{"compound": "monoclinic ZrSn2Se6", "space_group": "C2/m, monoclinic", "method": "rVV10", "conventional cell volume (Z = 2) [Å³]": 484.2}
{"compound": "rhombohedral MgTi2O4", "space_group": "R3m, rhombohedral", "method": "r²SCAN", "conventional cell volume (hexagonal axes, 42 atoms) [Å³]": 457.4}
{"compound": "PaN", "space_group": "P63mc", "method": "r²SCAN", "conventional cell volume [Å³]": 73.66, "number of atoms in the cell": 4}
{"compound": "orthorhombic CuCaAlAs2", "space_group": "Pmmm, orthorhombic", "method": "GGA-PBE", "conventional cell volume [Å³]": 130.2, "number of atoms in the cell": 5}
{"compound": "rhombohedral Au2Sn4P3", "space_group": "R-3m, rhombohedral", "method": "r²SCAN", "conventional cell volume (hexagonal axes) [Å³]": 609.9, "number of atoms in the cell": 27, "volume per atom [Å³]": 22.59}
{"compound": "KHI2", "space_group": "I4/mcm", "method": "r²SCAN+rVV10", "conventional cell volume [Å³]": 532.0, "number of formula units Z": 4}
{"compound": "PbHg2ZnTe4", "space_group": "P-4m2", "method": "MS-B86bl", "conventional cell volume (8 atoms) [Å³]": 292.4, "volume per atom [Å³]": 36.55}
{"compound": "BaSrIrO4", "space_group": "Cmcm", "method": "GGA-PBEsol", "conventional cell volume [Å³]": 402.5, "number of atoms in the cell": 28}